Computed values

## Li₃BiN₂ (lithium bismuth nitride) (Cm)
r²SCAN results
density: 4.54 g/cm^3
cohesive energy E_c: 2.98 eV atom⁻¹

## Ti₂InB₂ (titanium indium boride) (P6̄m2)
r²SCAN results
density: 5.98 g/cm^3
signed distance to the hull of all other phases (positive above): -24 meV/atom
cohesive energy E_c: 5.63 eV atom⁻¹
density of states at the Fermi level: 0.27 per eV per atom

## Fe₂TaSi (iron tantalum silicide) (Fm3̄m)
r²SCAN results
density: 10.73 g/cm^3
signed distance to the hull of all other phases (positive above): 107 meV/atom
cohesive energy E_c: 5.78 eV atom⁻¹
density of states at the Fermi level: 0.26 per eV per atom

## Co-Cu-Be-Al compound Co₄Cu₃Be₂Al₃ (P4/mmm)
r²SCAN results
density: 6.83 g/cm^3
cohesive energy E_c: 4.38 eV atom⁻¹
density of states at the Fermi level: 0.27 per eV per atom